Computed values

At the r2SCAN meta-GGA level, Y₃Co₂Ni in P4/mmm shows a permittivity at 633 nm (ε1) of 2.7 and a permittivity at 633 nm (ε2) of 17.

At the r2SCAN+U level, DyCrO₄ in I4₁22 shows a quadrupole coupling size (O) of 2.63 MHz and a highest NQR line (O) of 0.701 MHz.

According to r2SCAN meta-GGA, CuNiSe₂ in Pc has a site moments (Ni) of 0.53 μB.

According to r2SCAN meta-GGA, TiIrZnAl in F4̄3m has a distance to the next valence band of 0.00 eV.

At the r2SCAN+rVV10 level, FeVTe3 in P21/m shows a shear modulus of 17.8 GPa, a Young's modulus of 43.7 GPa, a Poisson ratio of 0.23, a density of 6.29 g/cm³, a hydrostatic bulk modulus of 24.7 GPa and a universal anisotropy index of 1.1.

According to r2SCAN meta-GGA, CaIr₂Al₁₀ in Cmcm has a field gradient Vzz (Ca) of -0.64 ×10²¹ V/m², a field gradient's asymmetry (Ca) of 0.79, a quadrupole coupling size (Ca) of 0.630 MHz and a highest NQR line (Ca) of 0.126 MHz.

Measurements on Sr2Fe2O5 (Ima2) find a formation enthalpy of -509.6 kcal/mol (298 K). According to r2SCAN+U, brownmillerite Sr₂Fe₂O₅ in Pbcm has a formation energy of -2.4 eV per atom.

According to r2SCAN+rVV10, Cs2UNp2S6 in C2/m has an electrons per atom (filled shells, Cs 5p) of 6.0, a band centre from the valence band top (filled shells, Cs 5p) of -9.48 eV, an electrons per atom (filled shells, U 6d) of 2.3, an electrons per atom (filled shells, U 5f) of 2.9, a band centre from the valence band top (filled shells, U 5f) of -0.99 eV and an electrons per atom (filled shells, Np 6d) of 1.9.

According to r2SCAN meta-GGA, La2Cu3InGe4 in P-4m2 has a states at the Fermi level per eV per atom of its element (La 5d) of 0.18, a states at the Fermi level per eV per atom of its element (La 4f) of 0.059, a states at the Fermi level per eV per atom of its element (Cu 3d) of 0.064, a states at the Fermi level per eV per atom of its element (In 5s) of 0.008, a states at the Fermi level per eV per atom of its element (In 5p) of 0.027 and a states at the Fermi level per eV per atom of its element (Ge 4s) of 0.020.

At the r2SCAN meta-GGA level, Sc₂SbAsO₆ in R3m ((101̄0) plane strained biaxially by +0.8%) shows a calculated band gap of 4.2 eV.

At the HSE06 hybrid DFT level, the H–vacancy complex (Hᵢ–V_{Al}) in theta-Al₂O₃ (remark: another spin is within 0.1 eV) shows a net spin moment (charge +1) of 3 μB.

At the DFT (PBEsol) level, ordered Ca₂AsBr₀.₂₅Cl₀.₂₅I₀.₅ in P2/m (remark: doubtful: it relaxed to a cell whose proportions differ from the given one's by over 8%) shows an energy of mixing from Ca4As2BrI and Ca4As2ClI in the R-3m structure of 1.272 meV/atom.

According to r2SCAN meta-GGA, a self-trapped hole (STH) in olivine-type Mg₂SiSe₄ (remark: no self-trapped carrier was found) has a trapping energy of 0.00 eV.

According to HSE06 hybrid DFT, the Hf–Hf complex (Hf_{Si}–Hf_{Si}) in low quartz (SiO₂) has a binding energy (positive if they attract) (Hf_Si(0) + Hf_Si(0) + h⁺ → Hf_Si–Hf_Si(+1)) of 0.31 eV, a binding energy (positive if they attract) (Hf_Si(0) + Hf_Si(0) → Hf_Si–Hf_Si(0)) of -0.27 eV and a binding energy (positive if they attract) (Hf_Si(-1) + Hf_Si(0) → Hf_Si–Hf_Si(-1)) of 0.39 eV.

According to PBE0, F on O's site next to N on O's site in rutile GeO2 in P42/mnm (remark: F_O–N_O(+6) may not be converged; the host may rearrange around F_O–N_O(+6)) has a metastable transition level above valence band (+6/+5) of 0.45 eV.

When La2SiO5 (P21/c) is measured, the optical gap is 4.94 eV (undoped, indirect Tauc plot, diffuse reflectance). According to HSE06 hybrid DFT, La₂SiO₅ in C2/c has a calculated band gap of 5.6 eV.

According to HSE06 hybrid DFT, Al on Y's site next to Si on Y's site in cubic Y2O3 in Ia-3 (remark: the host may rearrange around Al_Y–Si_Y(+3)) has a net spin moment (charge +3) of 2 μB.

According to r2SCAN meta-GGA, ordered Sn₀.₂₅Si₀.₇₅ in P3m1 (fixed GeSi₃ cell) has a lowest optical phonon at the zone centre (negative if imaginary) of 33.62 cm⁻¹.

At the r2SCAN+rVV10 shifted to the HSE06 gap level, ordered CsRbTe₀.₅Se₀.₅ in P4mm shows a calculated onset above band gap of 0.41 eV, an onset of direct absorption at 10 per μm of 3.53 eV, a direct absorption at 589 nm of 0.00 per μm and an efficiency of an ideal solar cell 0.5 μm thick by direct absorption of 3.5 %.

According to r2SCAN+U, CsNp2F8 in C2/m has a volume of 17 Å³ per atom.

According to r2SCAN meta-GGA, Zr2Ni2Ge in P4/mbm has a mean Bader charge (Zr) of 1.53 e, a mean Bader charge (Ni) of -1.11 e and a mean Bader charge (Ge) of -0.84 e.

According to r2SCAN meta-GGA, LaPtIn₂ in Cmcm has a states at the Fermi level of 0.55 per eV per atom.

At the r2SCAN meta-GGA level, Sc₅Pd₆Al in Immm shows an absorption of a small sphere in water (400 to 700 nm) of 30 μm²/μm³ and an absorption of a small sphere in water (700 to 1350 nm) of 5.8 μm²/μm³.

At the r2SCAN+rVV10 level, hexagonal LaCl3 in P63/m shows a nearest neighbours (La–Cl) of 2.95 Å.